DFT-r2SCAN predicts that tetragonal IrCa2 (I4/mcm) has an interband contribution to ε2 at 0.5 eV of 18, an interband contribution to ε2 at 0.75 eV of 17, an interband contribution to ε2 at 1 eV of 19, an interband contribution to ε2 at 1.25 eV of 22, an interband contribution to ε2 at 1.5 eV of 11 and an interband contribution to ε2 at 2 eV of 11. DFT-r2SCAN gives hexagonal TaLaGe3 (P6_3/mmc) an interband contribution to ε2 at 3 eV of 24 and an interband contribution to ε2 at 5 eV of 12. DFT-r2SCAN predicts that orthorhombic GaZn2Sc (Cmcm) has an interband contribution to ε2 at 0.5 eV of 51, an interband contribution to ε2 at 0.75 eV of 49, an interband contribution to ε2 at 1 eV of 41, an interband contribution to ε2 at 1.25 eV of 36, an interband contribution to ε2 at 1.5 eV of 26 and an interband contribution to ε2 at 2 eV of 21. DFT-r2SCAN gives monoclinic Ga2PdCa2 (C2/m) an interband contribution to ε2 at 0.5 eV of 73, an interband contribution to ε2 at 0.75 eV of 51, an interband contribution to ε2 at 1 eV of 34, an interband contribution to ε2 at 1.25 eV of 24, an interband contribution to ε2 at 1.5 eV of 18 and an interband contribution to ε2 at 2 eV of 13. DFT-r2SCAN predicts that orthorhombic GaMn3Ti4 (Pmmm) has an interband contribution to ε2 at 0.5 eV of 78, an interband contribution to ε2 at 0.75 eV of 48, an interband contribution to ε2 at 1 eV of 34, an interband contribution to ε2 at 1.25 eV of 30, an interband contribution to ε2 at 1.5 eV of 22 and an interband contribution to ε2 at 2 eV of 15. r2SCAN+rVV10 predicts that rhombohedral BiLa4Te3 (R-3m) has an interband contribution to ε2 at 0.5 eV of 16, an interband contribution to ε2 at 0.75 eV of 4.0, an interband contribution to ε2 at 1 eV of 2.0, an interband contribution to ε2 at 1.25 eV of 1.9, an interband contribution to ε2 at 1.5 eV of 2.3 and an interband contribution to ε2 at 2 eV of 5.4. DFT-r2SCAN predicts that tetragonal AlRu3Ge2 (P4/mmm) has an interband contribution to ε2 at 0.5 eV of 22, an interband contribution to ε2 at 0.75 eV of 7.2, an interband contribution to ε2 at 1 eV of 3.5, an interband contribution to ε2 at 1.25 eV of 2.6, an interband contribution to ε2 at 1.5 eV of 3.7 and an interband contribution to ε2 at 2 eV of 10. r2SCAN+rVV10 predicts that orthorhombic BiAgSr (Pnma) has an interband contribution to ε2 at 3 eV of 17 and an interband contribution to ε2 at 5 eV of 5.0. DFT-r2SCAN predicts that CaYPt4Si4 (P4mm) has an interband contribution to ε2 at 0.5 eV of 54, an interband contribution to ε2 at 0.75 eV of 43, an interband contribution to ε2 at 1 eV of 38, an interband contribution to ε2 at 1.25 eV of 29, an interband contribution to ε2 at 1.5 eV of 17 and an interband contribution to ε2 at 2 eV of 9.9. DFT-r2SCAN predicts that orthorhombic In2AuLa5 (Pbam) has an interband contribution to ε2 at 3 eV of 8.9 and an interband contribution to ε2 at 5 eV of 6.5. DFT-r2SCAN predicts that Mg3Au3Ga2 (C2/m) has an interband contribution to ε2 at 0.5 eV of 123, an interband contribution to ε2 at 0.75 eV of 90, an interband contribution to ε2 at 1 eV of 57, an interband contribution to ε2 at 1.25 eV of 39, an interband contribution to ε2 at 1.5 eV of 27 and an interband contribution to ε2 at 2 eV of 17. DFT-r2SCAN gives tetragonal Ga3PdLa (I-4m2) an interband contribution to ε2 at 0.5 eV of 41, an interband contribution to ε2 at 0.75 eV of 38, an interband contribution to ε2 at 1 eV of 27, an interband contribution to ε2 at 1.25 eV of 20, an interband contribution to ε2 at 1.5 eV of 20 and an interband contribution to ε2 at 2 eV of 18. DFT-r2SCAN gives TiIr3B4 (P63/m) an interband contribution to ε2 at 0.5 eV of 29, an interband contribution to ε2 at 0.75 eV of 29, an interband contribution to ε2 at 1 eV of 31, an interband contribution to ε2 at 1.25 eV of 22, an interband contribution to ε2 at 1.5 eV of 24 and an interband contribution to ε2 at 2 eV of 24. DFT-r2SCAN predicts that L12 hafnium trialuminide has an interband contribution to ε2 at 0.5 eV of 41, an interband contribution to ε2 at 0.75 eV of 51, an interband contribution to ε2 at 1 eV of 23, an interband contribution to ε2 at 1.25 eV of 16, an interband contribution to ε2 at 1.5 eV of 12 and an interband contribution to ε2 at 2 eV of 11. DFT-r2SCAN gives YAu2In2 (Pmmn) an interband contribution to ε2 at 3 eV of 12 and an interband contribution to ε2 at 5 eV of 4.5. DFT-r2SCAN gives rhombohedral Hf2BSe (R-3m) an interband contribution to ε2 at 0.5 eV of 0.00, an interband contribution to ε2 at 0.75 eV of 0.30, an interband contribution to ε2 at 1 eV of 4.8, an interband contribution to ε2 at 1.25 eV of 5.8, an interband contribution to ε2 at 1.5 eV of 6.5 and an interband contribution to ε2 at 2 eV of 9.9. DFT-r2SCAN predicts that monoclinic rhodium ditelluride (C2/m) has an interband contribution to ε2 at 3 eV of 18 and an interband contribution to ε2 at 5 eV of 5.8. DFT-r2SCAN gives orthorhombic Pt4Sc2Si3 (Cmce) an interband contribution to ε2 at 3 eV of 12 and an interband contribution to ε2 at 5 eV of 10. DFT-r2SCAN gives tetragonal PtCoSc2 (P4/mmm) an interband contribution to ε2 at 0.5 eV of 15, an interband contribution to ε2 at 0.75 eV of 17, an interband contribution to ε2 at 1 eV of 16, an interband contribution to ε2 at 1.25 eV of 14, an interband contribution to ε2 at 1.5 eV of 14 and an interband contribution to ε2 at 2 eV of 13. DFT-r2SCAN predicts that tetragonal Au2Hf2Mg (P4/mbm) has an interband contribution to ε2 at 3 eV of 12 and an interband contribution to ε2 at 5 eV of 5.1. DFT-r2SCAN gives Ta4RhIr3 (Pmmm) an interband contribution to ε2 at 0.5 eV of 39, an interband contribution to ε2 at 0.75 eV of 19, an interband contribution to ε2 at 1 eV of 11, an interband contribution to ε2 at 1.25 eV of 6.8, an interband contribution to ε2 at 1.5 eV of 7.7 and an interband contribution to ε2 at 2 eV of 16. DFT-r2SCAN gives orthorhombic ScY2B6 (Pbam) an interband contribution to ε2 at 0.5 eV of 37, an interband contribution to ε2 at 0.75 eV of 23, an interband contribution to ε2 at 1 eV of 14, an interband contribution to ε2 at 1.25 eV of 12, an interband contribution to ε2 at 1.5 eV of 13 and an interband contribution to ε2 at 2 eV of 13. DFT-r2SCAN predicts that tetragonal PtIrSc2 (P4/mmm) has an interband contribution to ε2 at 3 eV of 5.7 and an interband contribution to ε2 at 5 eV of 18. DFT-r2SCAN predicts that cubic IrRh6Sc (Fm-3m) has an interband contribution to ε2 at 0.5 eV of 196, an interband contribution to ε2 at 0.75 eV of 101, an interband contribution to ε2 at 1 eV of 69, an interband contribution to ε2 at 1.25 eV of 51, an interband contribution to ε2 at 1.5 eV of 42 and an interband contribution to ε2 at 2 eV of 25. r2SCAN+rVV10 gives monoclinic Y6PTe5 (C2/m) an interband contribution to ε2 at 0.5 eV of 38, an interband contribution to ε2 at 0.75 eV of 30, an interband contribution to ε2 at 1 eV of 25, an interband contribution to ε2 at 1.25 eV of 19, an interband contribution to ε2 at 1.5 eV of 9.1 and an interband contribution to ε2 at 2 eV of 4.5. DFT-r2SCAN predicts that rhombohedral ZnRh4Fe3 (R-3m) has an interband contribution to ε2 at 0.5 eV of 9.2, an interband contribution to ε2 at 0.75 eV of 9.4, an interband contribution to ε2 at 1 eV of 25, an interband contribution to ε2 at 1.25 eV of 36, an interband contribution to ε2 at 1.5 eV of 39 and an interband contribution to ε2 at 2 eV of 29. DFT-r2SCAN gives rhombohedral Bi2Au9Ca (R-3m) an interband contribution to ε2 at 0.5 eV of 77, an interband contribution to ε2 at 0.75 eV of 49, an interband contribution to ε2 at 1 eV of 43, an interband contribution to ε2 at 1.25 eV of 31, an interband contribution to ε2 at 1.5 eV of 24 and an interband contribution to ε2 at 2 eV of 19. DFT-r2SCAN predicts that BaOs2P2 (I4/mmm) has an interband contribution to ε2 at 3 eV of 9.0 and an interband contribution to ε2 at 5 eV of 6.3. DFT-r2SCAN gives NiPdPtIn (F-43m) an interband contribution to ε2 at 0.5 eV of 80, an interband contribution to ε2 at 0.75 eV of 60, an interband contribution to ε2 at 1 eV of 49, an interband contribution to ε2 at 1.25 eV of 29, an interband contribution to ε2 at 1.5 eV of 19 and an interband contribution to ε2 at 2 eV of 15. DFT-r2SCAN gives SmIr2Si2 (P4/nmm) an interband contribution to ε2 at 0.5 eV of 40, an interband contribution to ε2 at 0.75 eV of 32, an interband contribution to ε2 at 1 eV of 36, an interband contribution to ε2 at 1.25 eV of 27, an interband contribution to ε2 at 1.5 eV of 18 and an interband contribution to ε2 at 2 eV of 15. DFT-r2SCAN gives tetragonal Zn3CuPd4 (I4/mmm) an interband contribution to ε2 at 0.5 eV of 31, an interband contribution to ε2 at 0.75 eV of 30, an interband contribution to ε2 at 1 eV of 23, an interband contribution to ε2 at 1.25 eV of 17, an interband contribution to ε2 at 1.5 eV of 16 and an interband contribution to ε2 at 2 eV of 14. DFT-r2SCAN predicts that tetragonal SnAu5Ag4 (P4/mmm) has an interband contribution to ε2 at 0.5 eV of 107, an interband contribution to ε2 at 0.75 eV of 54, an interband contribution to ε2 at 1 eV of 31, an interband contribution to ε2 at 1.25 eV of 33, an interband contribution to ε2 at 1.5 eV of 18 and an interband contribution to ε2 at 2 eV of 10.